First-principles data

tetragonal BaMg4Ge2Si (P4/mmm, tetragonal) | DFT (r2SCAN) | sunlight absorbed by an opaque piece 54 % | daylight through a 10 nm film 18 % | width of hyperbolic range 0.00 eV | mean interband ε2 from 800 to 2500 nm 4.4
orthorhombic Au2SiTe3 (Imm2, orthorhombic) | r²SCAN+rVV10 | sunlight absorbed by an opaque piece 62 % | daylight through a 10 nm film 41 % | width of hyperbolic range 0.00 eV | mean interband ε2 from 800 to 2500 nm 12
SrAs2 (Pnma) | r²SCAN+rVV10 | sunlight absorbed by an opaque piece 66 % | daylight through a 10 nm film 42 % | width of hyperbolic range 0.00 eV | mean interband ε2 from 800 to 2500 nm 6.9
tetragonal La4SnSb2Te (I-4m2, tetragonal) | r²SCAN+rVV10 | sunlight absorbed by an opaque piece 62 % | daylight through a 10 nm film 41 % | width of hyperbolic range 0.00 eV | mean interband ε2 from 800 to 2500 nm 15